Calculated properties

amorphous Fe81B12Ni7 by r2SCAN (remark: a learned potential made the glass) -> mass density ρm 7.543 g/cm³, average CN 12.31, bond length averaged over all bonds 2.508 Å, ΔE_form 0.070 eV per atom
La2PtZn (P21/m) by r2SCAN -> bulk modulus K 60 GPa
Ba2TaN3 (C2/c) by r2SCAN -> second-order elastic constant C46 -0.8 GPa
Sr2P2S6 (P21/c) by DD-r2SCANH with spin-orbit coupling -> bandgap difference (lowest direct − fundamental, DD-r2SCANH) 0.00 eV
NiPbTeO6 (P-31c) by r2SCAN+U -> net spin moment 0.00 μ_B/atom
AlZnScO4 (Imma) by HSE06 -> calculated minimum direct band gap 5.176 eV
NbAsO3 (P2_1/m) by r2SCAN+rVV10 -> net spin moment 0.00 μ_B/atom
Hf2Y2O5Se2 (I4/mmm), H interstitial, at the chemical potential limit most favorable to the defect by r2SCAN with HSE06 band edges -> ΔEf(q = +1) with the Fermi energy at the VBM 0.78 eV, ΔEf(q = -1) with the Fermi energy at the VBM 2.96 eV
HgAgLi2F8 (P-1) by r2SCAN -> E_form -1.89 eV per atom
Ru2Sc5 (C2/c) by r2SCAN -> wavelength of the dip in R(λ) 630 nm, reflectivity at the dip wavelength 51 %
fcc Cu(111) on top of orthorhombic MgSiN2(100) by r2SCAN+rVV10 (remark: this method failed a lab check: work of separation) -> work of separation 1.82 J m-2
HgMg2Se3 (Cc), Mg interstitial by r2SCAN+rVV10 with HSE06 band edges (remark: further charges may be stable) -> number of unpaired electrons per defect of charge +2 0.00, number of unpaired electrons per defect of charge +1 1